intermetallic HfV4W (space group #216) | DFT-r2SCAN | n(Hf 5d) per atom summed over filled states 3.1 | normalized first moment of the occupied Hf 5d projected density of states about E_F -1.40 eV | n(V 3d) per atom summed over filled states 4.0 | normalized first moment of the occupied V 3d projected density of states about E_F -1.14 eV | n(W 5d) per atom summed over filled states 5.0 | normalized first moment of the occupied W 5d projected density of states about E_F -1.46 eV
C14H11N3S (space group #5) | r2SCAN+rVV10 | n(C 2p) per atom summed over filled states 2.8 | occupied C 2p band center relative to the valence band maximum -5.18 eV | n(H 1s) per atom summed over filled states 0.7 | occupied H 1s band center relative to the valence band maximum -6.33 eV | n(N 2p) per atom summed over filled states 3.4 | occupied N 2p band center relative to the valence band maximum -5.86 eV
Ti10CrSb5 (titanium chromium antimonide) (space group #97) | DFT-r2SCAN | n(Sb 5p) per atom summed over filled states 3.8 | normalized first moment of the occupied Sb 5p projected density of states about E_F -3.89 eV
Ba3Pt2Sb4 (barium platinum antimonide) (space group #12) | r2SCAN+rVV10 | n(Sb 5p) per atom summed over filled states 4.0 | normalized first moment of the occupied Sb 5p projected density of states about E_F -2.91 eV
intermetallic La3PdGa10 (space group #47) | DFT-r2SCAN | n(Ga 4s) per atom summed over filled states 1.0 | normalized first moment of the occupied Ga 4s projected density of states about E_F -6.82 eV | n(Ga 4p) per atom summed over filled states 2.1 | normalized first moment of the occupied Ga 4p projected density of states about E_F -3.05 eV
intermetallic CrPd6Sn (space group #123) | DFT-r2SCAN | n(Cr 3d) per atom summed over filled states 4.8 | normalized first moment of the occupied Cr 3d projected density of states about E_F -1.74 eV | n(Pd 4d) per atom summed over filled states 9.3 | normalized first moment of the occupied Pd 4d projected density of states about E_F -2.74 eV | n(Sn 5s) per atom summed over filled states 1.4 | normalized first moment of the occupied Sn 5s projected density of states about E_F -7.75 eV
Sc6C3Se2 (space group #12) | DFT-r2SCAN | n(Sc 3d) per atom summed over filled states 1.8 | normalized first moment of the occupied Sc 3d projected density of states about E_F -2.84 eV | n(C 2p) per atom summed over filled states 3.5 | normalized first moment of the occupied C 2p projected density of states about E_F -2.37 eV | n(Se 4p) per atom summed over filled states 4.8 | normalized first moment of the occupied Se 4p projected density of states about E_F -4.38 eV
intermetallic Mg8In3Sn2 (space group #65) | DFT-r2SCAN | n(Sn 5p) per atom summed over filled states 4.4 | normalized first moment of the occupied Sn 5p projected density of states about E_F -2.49 eV
SnGe7 (space group P-43m) | DFT-r2SCAN | n(Sn 5s) per atom summed over filled states 1.3 | normalized first moment of the occupied Sn 5s projected density of states about E_F -8.05 eV | n(Sn 5p) per atom summed over filled states 2.5 | normalized first moment of the occupied Sn 5p projected density of states about E_F -3.52 eV | n(Ge 4s) per atom summed over filled states 1.3 | normalized first moment of the occupied Ge 4s projected density of states about E_F -9.30 eV
Y8Pt3Te4S (space group #166) | r2SCAN+rVV10 | n(Y 4d) per atom summed over filled states 2.0 | normalized first moment of the occupied Y 4d projected density of states about E_F -2.96 eV | n(Pt 5d) per atom summed over filled states 9.0 | normalized first moment of the occupied Pt 5d projected density of states about E_F -3.75 eV | n(Te 5s) per atom summed over filled states 1.7 | normalized first moment of the occupied Te 5s projected density of states about E_F -12.09 eV
Nd3N2SeBr (space group #62) | r2SCAN+rVV10 | n(Nd 5d) per atom summed over filled states 1.7 | occupied Nd 5d band center relative to the valence band maximum -2.23 eV | n(N 2p) per atom summed over filled states 4.0 | occupied N 2p band center relative to the valence band maximum -1.28 eV | n(Se 4p) per atom summed over filled states 4.8 | occupied Se 4p band center relative to the valence band maximum -2.39 eV
intermetallic Zr2Ti3Ir (space group #166) | DFT-r2SCAN | n(Zr 4d) per atom summed over filled states 3.2 | normalized first moment of the occupied Zr 4d projected density of states about E_F -1.25 eV | n(Ti 3d) per atom summed over filled states 2.9 | normalized first moment of the occupied Ti 3d projected density of states about E_F -1.36 eV | n(Ir 5d) per atom summed over filled states 7.9 | normalized first moment of the occupied Ir 5d projected density of states about E_F -3.38 eV
Sr2AgAu6Ge (strontium silver gold germanide) (space group #12) | DFT-r2SCAN | n(Ag 4d) per atom summed over filled states 9.8 | normalized first moment of the occupied Ag 4d projected density of states about E_F -4.84 eV | n(Au 5d) per atom summed over filled states 9.8 | normalized first moment of the occupied Au 5d projected density of states about E_F -4.59 eV | n(Ge 4s) per atom summed over filled states 1.7 | normalized first moment of the occupied Ge 4s projected density of states about E_F -8.77 eV
MnCoSn4 (space group I4/m) | DFT-r2SCAN | n(Mn 3d) per atom summed over filled states 5.6 | normalized first moment of the occupied Mn 3d projected density of states about E_F -3.23 eV | n(Co 3d) per atom summed over filled states 8.0 | normalized first moment of the occupied Co 3d projected density of states about E_F -2.06 eV | n(Sn 5s) per atom summed over filled states 1.5 | normalized first moment of the occupied Sn 5s projected density of states about E_F -7.42 eV
Rh4Pd2In2C (space group P4/mmm) | DFT-r2SCAN | n(In 5p) per atom summed over filled states 1.9 | normalized first moment of the occupied In 5p projected density of states about E_F -3.62 eV | n(C 2p) per atom summed over filled states 3.0 | normalized first moment of the occupied C 2p projected density of states about E_F -6.10 eV
Sr6Bi3Sb (space group P21/c) | r2SCAN+rVV10 | n(Sb 5p) per atom summed over filled states 5.0 | occupied Sb 5p band center relative to the valence band maximum -1.11 eV